First-principles data

r²SCAN predicts that Al5As2Sb3 (Imm2) has a lowest ω_opt(Γ) (< 0 if imaginary) of 60.62 cm⁻¹.
SevenNet-l3i5 (machine-learned potential) gives Mo2Si3C5 (R3m) (-1% uniaxial strain parallel to [0001]) a lowest ω_opt(Γ) (< 0 if imaginary) of 59.84 cm⁻¹.
SevenNet-0 (machine-learned potential) gives Al5In2P3Sb4 (R3m) a lowest ω_opt(Γ) (< 0 if imaginary) of 22.00 cm⁻¹.
HSE06 gives Zn2Pt2Ba (I4/mmm) (at p = 3 GPa) a lowest ω_opt(Γ) (< 0 if imaginary) of 63.55 cm⁻¹.
PBEsol predicts that CuPd2Pt (P4/mmm) has a lowest ω_opt(Γ) (< 0 if imaginary) of 135.8 cm⁻¹, a phonon resistivity ρph perpendicular to c at T = 300 K of 6.251 μΩ·cm, a c-axis electron-phonon resistivity at 300 K of 5.517 μΩ·cm, an EPC constant λ of 0.297 and an electronic mean free path ℓ at 300 K of 14.26 nm.
SevenNet-0 (machine-learned potential) gives TiCaTeO6 (P312) a lowest ω_opt(Γ) (< 0 if imaginary) of 96.94 cm⁻¹.
HISS gives HgZn2SeTe2 (Imm2) (+0.5% uniaxial strain along [010]) a lowest ω_opt(Γ) (< 0 if imaginary) of 33.39 cm⁻¹.
PET-MAD-S 1.6 (machine-learned potential) gives Cu4Si (I4/m) (+1.5% uniaxial strain parallel to [001]) a lowest ω_opt(Γ) (< 0 if imaginary) of 126.9 cm⁻¹.
PBEsol gives Sc2MgO (R-3m) a lowest ω_opt(Γ) (< 0 if imaginary) of 126.3 cm⁻¹, a phonon resistivity ρph perpendicular to c at T = 300 K of 44.23 μΩ·cm, a c-axis electron-phonon resistivity at 300 K of 63.10 μΩ·cm, an EPC constant λ of 0.363 and an electronic mean free path ℓ at 300 K of 5.155 nm.
rVV10 predicts that Tl2MgSe4 (R-3m) has a lowest ω_opt(Γ) (< 0 if imaginary) of 19.41 cm⁻¹.
LDA gives MgBaAsBr (P4/nmm) (+2% isotropic strain within the (110) plane) a lowest ω_opt(Γ) (< 0 if imaginary) of 39.30 cm⁻¹.
PBEsol gives InHgPdBa (R3m) a lowest ω_opt(Γ) (< 0 if imaginary) of 48.72 cm⁻¹.
PBEsol predicts that Ga3Sc4N7 (Immm) (remark: doubtful: two programs disagree under PBEsol) has a lowest ω_opt(Γ) (< 0 if imaginary) of 21.20 cm⁻¹.
r²SCAN gives B11 AgTi (P4/nmm) a lowest ω_opt(Γ) (< 0 if imaginary) of 90.64 cm⁻¹.
r²SCAN predicts that cadmium aluminate (Pnma) has a lowest ω_opt(Γ) (< 0 if imaginary) of 78.30 cm⁻¹, a direction-averaged optical dielectric constant of 3.719 and a mean long-wavelength refractive index of 1.929.
rVV10 predicts that C6H4N2Se (P2_1/c) (at p = 1.5 GPa) has a lowest ω_opt(Γ) (< 0 if imaginary) of 37.70 cm⁻¹.
PBEsol predicts that Hg4MgS4Se (R3m) has a lowest ω_opt(Γ) (< 0 if imaginary) of 19.01 cm⁻¹.
r²SCAN predicts that Zr4PdLi (P4/mmm) has a lowest ω_opt(Γ) (< 0 if imaginary) of 70.60 cm⁻¹.
HSE06 gives ZnV2Ga4 (I4/mmm) a lowest ω_opt(Γ) (< 0 if imaginary) of -39.05 cm⁻¹.
r²SCAN gives magnesium tantalate (Imm2) a lowest ω_opt(Γ) (< 0 if imaginary) of 77.32 cm⁻¹.
PBEsol predicts that Fe2Na2OTe2 (I4/mmm) (fixed Na2Fe2OSe2 cell) has a lowest ω_opt(Γ) (< 0 if imaginary) of 73.47 cm⁻¹.
r²SCAN+D3(BJ)-ATM gives paraelectric barium aluminate (strained +3.6% in shear between [1-100] and [0001]) a lowest ω_opt(Γ) (< 0 if imaginary) of 50.62 cm⁻¹, a direction-averaged optical dielectric constant of 2.859 and a mean long-wavelength refractive index of 1.691. Experiment gives unstrained BaAl2O4 (P63) a refractive index of 1.683 (at 589 nm).
rVV10 gives SnTaSSe3 (P3m1) (strained +4.5% in shear between [11-20] and [1-100]) a lowest ω_opt(Γ) (< 0 if imaginary) of 21.68 cm⁻¹.
PET-MAD-S 1.6 (machine-learned potential) gives AlInCaS4 (Cmcm) a lowest ω_opt(Γ) (< 0 if imaginary) of 36.56 cm⁻¹, an isotropic average of the lattice thermal conductivity tensor at 300 K of 4.610 W m⁻¹ K⁻¹ and an average lattice thermal conductivity of the isotopically pure crystal at 300 K of 4.630 W m⁻¹ K⁻¹.